Formula & Symmetry & System & Method & Result \\
\hline
Ti₃Mn₄Al & Im3̄m, cubic & double counting: fixed, bands: pbesol, kelvin: 600 & PBEsol+DMFT at 600 K with a fixed double counting, paramagnetic & paramagnetic DMFT band gap 0.0 eV; correlation-induced mass enhancement calculated with DMFT 2.22; DMFT electronic specific heat coefficient per formula unit 69.4 mJ/(mol K²); maximum persistent local moment μ_loc (one Cartesian component, paramagnetic DMFT) 1.05 μB; maximum DMFT instantaneous local moment √⟨m_z²⟩ 2.20 μB \\
MgCo₂P₂ & I4/mmm, tetragonal & double counting: fixed, bands: pbesol, kelvin: 600 & PBEsol+DMFT at 600 K with a fixed double counting, paramagnetic & paramagnetic DMFT band gap 0.0 eV; correlation-induced mass enhancement calculated with DMFT 1.36; DMFT electronic specific heat coefficient per formula unit 7.7 mJ/(mol K²); maximum persistent local moment μ_loc (one Cartesian component, paramagnetic DMFT) 0.19 μB; maximum DMFT instantaneous local moment √⟨m_z²⟩ 1.34 μB \\
WMnIr₂ & Pmm2, orthorhombic & double counting: fixed, bands: r2scan, kelvin: 600 & r2SCAN+DMFT at 600 K with a fixed double counting, paramagnetic & paramagnetic DMFT band gap 0.0 eV; local magnetic moment at long times in dynamical mean-field theory 0.96 μB; DMFT instantaneous local magnetic moment 2.3 μB \\
L12-ordered Fe₃Pt & - & - & r2SCAN+DMFT at 600 K with a fixed double counting, paramagnetic & paramagnetic DMFT band gap 0.0 eV; maximum persistent local moment μ_loc (one Cartesian component, paramagnetic DMFT) 1.90 μB \\
HfZrFe₄ & F4̄3m, cubic & double counting: fixed, bands: pbesol, kelvin: 600 & PBEsol+DMFT at 600 K with a fixed double counting, paramagnetic & paramagnetic DMFT band gap 0.0 eV; correlation-induced mass enhancement calculated with DMFT 2.15; DMFT electronic specific heat coefficient per formula unit 66.5 mJ/(mol K²); maximum persistent local moment μ_loc (one Cartesian component, paramagnetic DMFT) 0.95 μB; maximum DMFT instantaneous local moment √⟨m_z²⟩ 2.04 μB \\
Mn2SiN & P63/mmc & double counting: fixed, bands: pbesol, kelvin: 600 & PBEsol+DMFT at 600 K with a fixed double counting, paramagnetic & paramagnetic DMFT band gap 0.0 eV; maximum persistent local moment μ_loc (one Cartesian component, paramagnetic DMFT) 2.42 μB; maximum DMFT instantaneous local moment √⟨m_z²⟩ 2.92 μB \\
Gd₂CoSn₄ & Amm2, orthorhombic & - & PBEsol+DMFT at 600 K with a fixed double counting, paramagnetic & paramagnetic DMFT band gap 0.0 eV; correlation-induced mass enhancement calculated with DMFT 1.18; DMFT electronic specific heat coefficient per formula unit 10.6 mJ/(mol K²); DMFT instantaneous local magnetic moment 1.372 μB; local magnetic moment at long times in dynamical mean-field theory 0.21 μB \\
LiTi₂Te₄ & R3̄m, rhombohedral & double counting: fixed, bands: pbesol, kelvin: 600 & PBEsol+DMFT at 600 K with a fixed double counting, paramagnetic & paramagnetic DMFT band gap 0.0 eV; correlation-induced mass enhancement calculated with DMFT 1.45; DMFT electronic specific heat coefficient per formula unit 27.3 mJ/(mol K²); maximum persistent local moment μ_loc (one Cartesian component, paramagnetic DMFT) 0.50 μB; maximum DMFT instantaneous local moment √⟨m_z²⟩ 1.59 μB \\
LaNi3Tc4O12 & Im-3 & double counting: following, bands: r2scan, kelvin: 600 & r2SCAN+DMFT at 600 K, paramagnetic & paramagnetic DMFT band gap 0.0 eV; local magnetic moment at long times in dynamical mean-field theory 2.27 μB; DMFT instantaneous local magnetic moment 2.57 μB \\
Mg₃VCoNi & F4̄3m, cubic & double counting: fixed, bands: pbesol, kelvin: 600 & PBEsol+DMFT at 600 K with a fixed double counting, paramagnetic & paramagnetic DMFT band gap 0.0 eV; correlation-induced mass enhancement calculated with DMFT 1.38; DMFT electronic specific heat coefficient per formula unit 19.5 mJ/(mol K²); maximum persistent local moment μ_loc (one Cartesian component, paramagnetic DMFT) 0.48 μB; maximum DMFT instantaneous local moment √⟨m_z²⟩ 2.01 μB \\
Ti₁₂MnAl₃ & P6̄m2, hexagonal & double counting: fixed, bands: pbesol, kelvin: 600 & PBEsol+DMFT at 600 K with a fixed double counting, paramagnetic & paramagnetic DMFT band gap 0.0 eV; local magnetic moment at long times in dynamical mean-field theory 3.03 μB; DMFT instantaneous local magnetic moment 3.34 μB \\
Ba2MoTcO6 & I4/mmm & double counting: following, bands: r2scan, kelvin: 600 & r2SCAN+DMFT at 600 K, paramagnetic & paramagnetic DMFT band gap 0.0 eV; local magnetic moment at long times in dynamical mean-field theory 1.93 μB; DMFT instantaneous local magnetic moment 2.42 μB \\
WFe₂ & I4/mmm, tetragonal & double counting: fixed, bands: r2scan, kelvin: 600 & r2SCAN+DMFT at 600 K with a fixed double counting, paramagnetic & paramagnetic DMFT band gap 0.0 eV; maximum persistent local moment μ_loc (one Cartesian component, paramagnetic DMFT) 1.32 μB; maximum DMFT instantaneous local moment √⟨m_z²⟩ 2.06 μB \\
Ti4Mn & I4/m & double counting: fixed, bands: r2scan, kelvin: 600 & r2SCAN+DMFT at 600 K with a fixed double counting, paramagnetic & paramagnetic DMFT band gap 0.0 eV; correlation-induced mass enhancement calculated with DMFT 1.15; DMFT electronic specific heat coefficient per formula unit 14.0 mJ/(mol K²); maximum persistent local moment μ_loc (one Cartesian component, paramagnetic DMFT) 0.12 μB; maximum DMFT instantaneous local moment √⟨m_z²⟩ 1.70 μB \\
Lu₂CoRu₃ & R3̄m, rhombohedral & - & PBEsol+DMFT at 600 K with a fixed double counting, paramagnetic & paramagnetic DMFT band gap 0.0 eV; correlation-induced mass enhancement calculated with DMFT 1.37; DMFT electronic specific heat coefficient per formula unit 19.7 mJ/(mol K²); maximum DMFT instantaneous local moment √⟨m_z²⟩ 1.55 μB; maximum persistent local moment μ_loc (one Cartesian component, paramagnetic DMFT) 0.45 μB \\
Ca2MnAl3 & P63/mmc & - & PBEsol+DMFT at 600 K with a fixed double counting, paramagnetic & paramagnetic DMFT band gap 0.0 eV; maximum DMFT instantaneous local moment √⟨m_z²⟩ 3.47 μB; maximum persistent local moment μ_loc (one Cartesian component, paramagnetic DMFT) 3.28 μB \\
FeNiP & P6̄2m, hexagonal & - & r2SCAN+DMFT at 600 K with a fixed double counting, paramagnetic & paramagnetic DMFT band gap 0.0 eV; maximum DMFT instantaneous local moment √⟨m_z²⟩ 1.99 μB; maximum persistent local moment μ_loc (one Cartesian component, paramagnetic DMFT) 1.07 μB \\
Ti₄Mn₂Ge₅ & Ibam, orthorhombic & double counting: fixed, bands: pbesol, kelvin: 600 & PBEsol+DMFT at 600 K with a fixed double counting, paramagnetic & paramagnetic DMFT band gap 0.0 eV; local magnetic moment at long times in dynamical mean-field theory 2.09 μB; DMFT instantaneous local magnetic moment 2.73 μB \\
TiTaMn₂Ge₂ & P6̄2m, hexagonal & double counting: fixed, bands: r2scan, kelvin: 600 & r2SCAN+DMFT at 600 K with a fixed double counting, paramagnetic & paramagnetic DMFT band gap 0.0 eV; maximum persistent local moment μ_loc (one Cartesian component, paramagnetic DMFT) 1.09 μB; maximum DMFT instantaneous local moment √⟨m_z²⟩ 2.26 μB \\
Ni₂Pd₃ & P4/nmm, tetragonal & - & r2SCAN+DMFT at 600 K with a fixed double counting, paramagnetic & paramagnetic DMFT band gap 0.0 eV; maximum DMFT instantaneous local moment √⟨m_z²⟩ 1.06 μB; maximum persistent local moment μ_loc (one Cartesian component, paramagnetic DMFT) 0.63 μB \\
AgCuSe₃ & C2/c, monoclinic & - & PBEsol+DMFT at 600 K with a fixed double counting, paramagnetic & paramagnetic DMFT band gap 0.0 eV; correlation-induced mass enhancement calculated with DMFT 1.00; DMFT electronic specific heat coefficient per formula unit 4.6 mJ/(mol K²); maximum DMFT instantaneous local moment √⟨m_z²⟩ 0.33 μB; maximum persistent local moment μ_loc (one Cartesian component, paramagnetic DMFT) 0.01 μB \\
K₄Ti₅(CN₂)₁₀ & C2/m, monoclinic & u: 5.0, double counting: fixed, bands: r2scan, kelvin: 600 & r2SCAN+DMFT at 600 K with U = 5 eV and a fixed double counting, paramagnetic & paramagnetic DMFT band gap 0.0 eV; maximum persistent local moment μ_loc (one Cartesian component, paramagnetic DMFT) 0.51 μB \\
Ni₂Te₃O₈ & C2/c, monoclinic & u: 7.0, double counting: following, bands: r2scan, kelvin: 600 & r2SCAN+DMFT at 600 K with U = 7 eV, paramagnetic & paramagnetic DMFT band gap 4.1 eV; maximum persistent local moment μ_loc (one Cartesian component, paramagnetic DMFT) 1.86 μB; maximum DMFT instantaneous local moment √⟨m_z²⟩ 1.90 μB \\
Ti₂Ni & Fd3̄m, cubic & - & r2SCAN+DMFT at 600 K with a fixed double counting, paramagnetic & paramagnetic DMFT band gap 0.0 eV; correlation-induced mass enhancement calculated with DMFT 1.20; DMFT electronic specific heat coefficient per formula unit 11.5 mJ/(mol K²); maximum DMFT instantaneous local moment √⟨m_z²⟩ 1.62 μB; maximum persistent local moment μ_loc (one Cartesian component, paramagnetic DMFT) 0.20 μB \\